DFT results

TmZr₂Te₃ (#189), element: Te / a learned potential, harmonic, on a structure that the potential relaxed and DFT didn't / edge ratio ν_high/ν_low of the lowest-lying vibrational band gap predicted by an ML potential (1 for a gapless spectrum) 1 / zero-point energy from a machine-learned potential 25.4 meV atom⁻¹ / vibrational entropy at 298 K from a machine-learning potential 225.6 J/(mol K) / average vibrational frequency of Te from a machine-learning potential 133 1/cm / single-axis rms vibrational amplitude of tellurium at 298 K with a machine learning interatomic potential 0.074 angstrom
CaZnUO₅ (#11) / PET-OMat, harmonic, on a structure that the potential relaxed and DFT didn't / edge ratio ν_high/ν_low of the lowest-lying vibrational band gap predicted by an ML potential (1 for a gapless spectrum) 1.02 / zero-point energy from a machine-learned potential 57.1 meV atom⁻¹ / vibrational entropy at 298 K from a machine-learning potential 176.0 J/(mol K)
Ge3As6S (C2/m) / PET-MAD, harmonic, on a structure that the potential relaxed and DFT didn't / edge ratio ν_high/ν_low of the lowest-lying vibrational band gap predicted by an ML potential (1 for a gapless spectrum) 1.05 / zero-point energy from a machine-learned potential 31.9 meV atom⁻¹ / vibrational entropy at 298 K from a machine-learning potential 352 J/(mol K)
TiCu₃Au₂ (#139) / PET-OMat, harmonic, on a structure that the potential relaxed and DFT didn't / edge ratio ν_high/ν_low of the lowest-lying vibrational band gap predicted by an ML potential (1 for a gapless spectrum) 1 / zero-point energy from a machine-learned potential 26.2 meV atom⁻¹ / vibrational entropy at 298 K from a machine-learning potential 230.4 J/(mol K)
MnGeSi₂N₅ (#2) / PET-OMat, harmonic, on a structure that the potential relaxed and DFT didn't / edge ratio ν_high/ν_low of the lowest-lying vibrational band gap predicted by an ML potential (1 for a gapless spectrum) 1.06 / zero-point energy from a machine-learned potential 94.1 meV atom⁻¹ / vibrational entropy at 298 K from a machine-learning potential 113.4 J/(mol K)
YFeSc₂O₆ (#33) / PET-OMat, harmonic, on a structure that the potential relaxed and DFT didn't / edge ratio ν_high/ν_low of the lowest-lying vibrational band gap predicted by an ML potential (1 for a gapless spectrum) 1 / zero-point energy from a machine-learned potential 62.5 meV atom⁻¹ / vibrational entropy at 298 K from a machine-learning potential 198 J/(mol K)
Na₂ZnSnSe₄ (#121) / a learned potential, harmonic, on a structure that the potential relaxed and DFT didn't / edge ratio ν_high/ν_low of the lowest-lying vibrational band gap predicted by an ML potential (1 for a gapless spectrum) 1.04 / zero-point energy from a machine-learned potential 24.2 meV atom⁻¹ / vibrational entropy at 298 K from a machine-learning potential 323.2 J/(mol K)
Mg₃TiO₅ (#63) / PET-MAD, harmonic, on a structure that the potential relaxed and DFT didn't / edge ratio ν_high/ν_low of the lowest-lying vibrational band gap predicted by an ML potential (1 for a gapless spectrum) 1 / zero-point energy from a machine-learned potential 73.9 meV atom⁻¹ / vibrational entropy at 298 K from a machine-learning potential 131.4 J/(mol K)
Sc₃TaN₄ (#194) / a learned potential, harmonic, on a structure that the potential relaxed and DFT didn't / edge ratio ν_high/ν_low of the lowest-lying vibrational band gap predicted by an ML potential (1 for a gapless spectrum) 1 / zero-point energy from a machine-learned potential 76.0 meV atom⁻¹ / vibrational entropy at 298 K from a machine-learning potential 116.0 J/(mol K)
V5O12 (P21/c) / a learned potential, harmonic, on a structure that the potential relaxed and DFT didn't / edge ratio ν_high/ν_low of the lowest-lying vibrational band gap predicted by an ML potential (1 for a gapless spectrum) 1.01 / zero-point energy from a machine-learned potential 75.3 meV atom⁻¹ / vibrational entropy at 298 K from a machine-learning potential 332 J/(mol K)
Mg3ScN3 (P63/mmc) / PET-MAD, harmonic, on a structure that the potential relaxed and DFT didn't / edge ratio ν_high/ν_low of the lowest-lying vibrational band gap predicted by an ML potential (1 for a gapless spectrum) 1.03 / zero-point energy from a machine-learned potential 70.5 meV atom⁻¹ / vibrational entropy at 298 K from a machine-learning potential 115.5 J/(mol K)
WB₆O₁₂ (#148) / a learned potential, harmonic, on a structure that the potential relaxed and DFT didn't / edge ratio ν_high/ν_low of the lowest-lying vibrational band gap predicted by an ML potential (1 for a gapless spectrum) 1.15 / zero-point energy from a machine-learned potential 120.0 meV atom⁻¹ / vibrational entropy at 298 K from a machine-learning potential 253 J/(mol K)
SrZn₂Sb₂ (#164) / a learned potential, harmonic, on a structure that the potential relaxed and DFT didn't / edge ratio ν_high/ν_low of the lowest-lying vibrational band gap predicted by an ML potential (1 for a gapless spectrum) 1 / zero-point energy from a machine-learned potential 21.7 meV atom⁻¹ / vibrational entropy at 298 K from a machine-learning potential 210.0 J/(mol K)
Sc₂S₅ (#44) / PET-MAD, harmonic, on a structure that the potential relaxed and DFT didn't / edge ratio ν_high/ν_low of the lowest-lying vibrational band gap predicted by an ML potential (1 for a gapless spectrum) 1.15 / zero-point energy from a machine-learned potential 41.3 meV atom⁻¹ / vibrational entropy at 298 K from a machine-learning potential 191.1 J/(mol K)
FeTa4O11 (C2221), element: Fe / a learned potential, harmonic, on a structure that the potential relaxed and DFT didn't / edge ratio ν_high/ν_low of the lowest-lying vibrational band gap predicted by an ML potential (1 for a gapless spectrum) 1.03 / zero-point energy from a machine-learned potential 70.2 meV atom⁻¹ / vibrational entropy at 298 K from a machine-learning potential 317 J/(mol K) / average vibrational frequency of Fe from a machine-learning potential 162 1/cm
ordered W₀.₅Mo₁.₅N₃ (#193) / PET-MAD, harmonic, on a structure that the potential relaxed and DFT didn't / edge ratio ν_high/ν_low of the lowest-lying vibrational band gap predicted by an ML potential (1 for a gapless spectrum) 1.26 / zero-point energy from a machine-learned potential 76.5 meV atom⁻¹ / vibrational entropy at 298 K from a machine-learning potential 78.5 J/(mol K)
Y₂ScN₃ (#164) / a learned potential, harmonic, on a structure that the potential relaxed and DFT didn't / edge ratio ν_high/ν_low of the lowest-lying vibrational band gap predicted by an ML potential (1 for a gapless spectrum) 1 / zero-point energy from a machine-learned potential 61.0 meV atom⁻¹ / vibrational entropy at 298 K from a machine-learning potential 112.8 J/(mol K)
Sr₂Mg₃O₅ (#12) / PET-MAD, harmonic, on a structure that the potential relaxed and DFT didn't / edge ratio ν_high/ν_low of the lowest-lying vibrational band gap predicted by an ML potential (1 for a gapless spectrum) 1 / zero-point energy from a machine-learned potential 60.9 meV atom⁻¹ / vibrational entropy at 298 K from a machine-learning potential 195 J/(mol K)
WO₃ (#114) / a learned potential, harmonic, on a structure that the potential relaxed and DFT didn't / edge ratio ν_high/ν_low of the lowest-lying vibrational band gap predicted by an ML potential (1 for a gapless spectrum) 1.48 / zero-point energy from a machine-learned potential 76.7 meV atom⁻¹ / vibrational entropy at 298 K from a machine-learning potential 74.4 J/(mol K) [measured: WO3 (P21/c): standard entropy = 75.9 J/(mol K) (298 K)]
ordered K₀.₂₅Na₂.₇₅AlF₆ (#146) / a learned potential, harmonic, on a structure that the potential relaxed and DFT didn't / edge ratio ν_high/ν_low of the lowest-lying vibrational band gap predicted by an ML potential (1 for a gapless spectrum) 1.03 / zero-point energy from a machine-learned potential 53.5 meV atom⁻¹ / vibrational entropy at 298 K from a machine-learning potential 240 J/(mol K)
GeIr₂O₇ (#136) / PET-OMat, harmonic, on a structure that the potential relaxed and DFT didn't / edge ratio ν_high/ν_low of the lowest-lying vibrational band gap predicted by an ML potential (1 for a gapless spectrum) 1.16 / zero-point energy from a machine-learned potential 74.0 meV atom⁻¹ / vibrational entropy at 298 K from a machine-learning potential 169 J/(mol K)
ZnSn2Sb2 (C2) / PET-MAD, harmonic, on a structure that the potential relaxed and DFT didn't / edge ratio ν_high/ν_low of the lowest-lying vibrational band gap predicted by an ML potential (1 for a gapless spectrum) 1 / zero-point energy from a machine-learned potential 23.5 meV atom⁻¹ / vibrational entropy at 298 K from a machine-learning potential 206.5 J/(mol K)
ZrGaSi₂ (#63) / PET-MAD, harmonic, on a structure that the potential relaxed and DFT didn't / edge ratio ν_high/ν_low of the lowest-lying vibrational band gap predicted by an ML potential (1 for a gapless spectrum) 1 / zero-point energy from a machine-learned potential 40.5 meV atom⁻¹ / vibrational entropy at 298 K from a machine-learning potential 110.4 J/(mol K)
GaSi₃C₃N (#160) / a learned potential, harmonic, on a structure that the potential relaxed and DFT didn't / edge ratio ν_high/ν_low of the lowest-lying vibrational band gap predicted by an ML potential (1 for a gapless spectrum) 1.02 / zero-point energy from a machine-learned potential 105.1 meV atom⁻¹ / vibrational entropy at 298 K from a machine-learning potential 79.2 J/(mol K)